hexagonal URuAl (space group P6̄2m) | GGA-PBEsol | unit-cell parameter a 6.638 Å | c-axis length 4.148 Å [experiment: a = 6.895 Å]
tetragonal ZnBeSe₂ (space group P4̄m2) | r2SCAN meta-GGA (remark: signs depend on the cell's orientation) | piezoelectric matrix element d15 (strain-charge form) 2.2 pC/N | piezoelectric matrix element d31 (strain-charge form) 0.8 pC/N
Ce2ZnNiN (space group P4/mmm) | MACE-MPA-0 (machine-learned potential) | lowest zone-center optical phonon frequency (negative if imaginary) -65.98 cm^-1
orthoferrite SmFeO3 (space group Pnma) | HSE06 hybrid DFT (remark: 4f levels left out) | calculated band gap E_g 3.61 eV [experiment: optical gap 2.06 eV]
monoclinic TlPb₂NpBr₈ (space group P2/m) | r2SCAN+rVV10 | hole mass m_h at 12 degrees from [101] 5.5 m0 | hole mass m_h at 13 degrees from [101̄] 21 m0
hexagonal Zr₂V₃Ru (space group P6₃/mmc) | r2SCAN meta-GGA | magnitude of e²qQ/h at the V site 2.21 MHz | highest nuclear quadrupole resonance frequency of vanadium 0.431 MHz | EFG tensor eigenvalue V_zz for Ru 9.79 ×10²¹ V/m² | Ru-site field-gradient asymmetry parameter 0.01 | magnitude of e²qQ/h at the Ru site 109 MHz | highest nuclear quadrupole resonance frequency of ruthenium 32.7 MHz
Nb12AlSi5C6 (space group P-62m) | DFT-LDA | calculated band gap E_g 0.00 eV
Bi15Po2O16Cl15 (space group P4mm) | G0W0 with spin-orbit coupling | calculated band gap E_g 1.64 eV
rhombohedral Ra₂CuO₂Cl (space group R3̄m) | r2SCAN+rVV10 | convex hull distance ΔE_hull 0.0 meV atom⁻¹ | cohesion energy 4.68 eV per atom | theoretical density 6.05 g/cc | formation energy with SOC -2.262 eV per atom
InGaAs (75% In)/In₀.₁₈₇₅Al₀.₈₁₂₅As₀.₆₈₇₅Sb₀.₃₁₂₅ heterojunction grown on InP(001) | HSE06 + SOC | barrier height for electrons going from In₀.₇₅Ga₀.₂₅As to In₀.₁₈₇₅Al₀.₈₁₂₅As₀.₆₈₇₅Sb₀.₃₁₂₅ 1.07 eV | barrier height for holes going from In₀.₇₅Ga₀.₂₅As to In₀.₁₈₇₅Al₀.₈₁₂₅As₀.₆₈₇₅Sb₀.₃₁₂₅ 0.105 eV | calculated band gap E_g of In₀.₇₅Ga₀.₂₅As 0.448 eV | calculated band gap E_g of In₀.₁₈₇₅Al₀.₈₁₂₅As₀.₆₈₇₅Sb₀.₃₁₂₅ 1.62 eV
cubic In₇Te (space group Fm3̄m) | the RPA on formation and cohesion (on r2SCAN's orbitals) | cohesive energy E_coh from ACFDT-RPA 2.47 eV per atom | RPA energy of formation ΔE_f -0.03 eV per atom
Sc3AgO (space group Pm-3m) | r2SCAN meta-GGA | L* value 77 | CIELAB red-green coordinate a* -13 | b* 8 | CIELAB chroma 16
monoclinic Rb₂Cu₃CoF₁₂ (space group C2/m) | HSE06 hybrid DFT | maximum absolute site-projected moment within Co spheres 3.14 Bohr magnetons | maximum absolute site-projected moment within Cu spheres 1.14 Bohr magnetons | maximum absolute site-projected moment within F spheres 0.15 Bohr magnetons
SnP2Se6 (space group R3) | r2SCAN+rVV10 and r2SCAN | maximum squared thickness-shear coupling factor 0.6 % | largest thin-film piezoelectric coefficient e_31,f 0.19 C/m2 | maximum harvesting FOM (e_31,f)²/(ε_0ε_r) 0.27 GPa
monoclinic CaLa₂IrO₆ (space group P2₁/c) | r2SCAN meta-GGA | volume 13.7 Å3/atom
hexagonal Ti₃Ir₂Zn₃ (space group P6̄2m) | r2SCAN meta-GGA | Ti–Ir nearest-neighbor distance 2.57 Å | shortest Zn–Zn distance 2.70 Å